Compound	Space group	Functional	Remark	Result
hexagonal AlBNSb	#187	r²SCAN+rVV10	-	volume of the conventional unit cell 79.99 Å³; number of formula units Z 1
cadmium chromium sulfide thiospinel	-	r²SCAN+D3	D3 may have made this false	unit cell volume 1069 Å³; number of formula units Z 8; volume per atom 19.09 Å³
tetragonal CZTSe (Cu2ZnSnSe4)	#121	GGA-PBEsol	-	unit cell volume 363.4 Å³; number of atoms in the cell 16
trigonal ZnAl4P4S	#156	r²SCAN	-	volume of the unit cell 408.2 Å³; number of atoms in the cell 20
rhombohedral ZrV2N3	#155	r²SCAN	-	volume of the unit cell (hexagonal axes) 348.1 Å³; number of formula units Z 6
tetragonal silver lanthanum molybdate (LaAgMo2O8)	#82	PET-OMat-S (machine-learned potential)	-	unit cell volume 346.0 Å³; number of atoms in the cell 24
monoclinic K2MoO3S	#12	r²SCAN	-	cell volume 571.8 Å³; number of atoms in the cell 28
orthorhombic V5Si	#65	GGA-PBEsol	-	unit cell volume 153.1 Å³; number of formula units Z 2
orthorhombic Sr5CaSn3	#44	GGA-PBE	-	volume of the conventional unit cell 757.1 Å³; number of formula units Z 2; volume per atom 42.06 Å³
orthorhombic Al6Ge	#38	r²SCAN	-	cell volume V 2649 Å³; number of atoms in the cell 154
rhombohedral Ag(BF4)3	#161	r²SCAN	-	conventional cell volume (hexagonal axes, Z = 6) 1272 Å³
orthorhombic Ga2Al2As3P	#35	PET-OMAD-S (machine-learned potential)	-	cell volume 354.5 Å³; number of formula units Z 2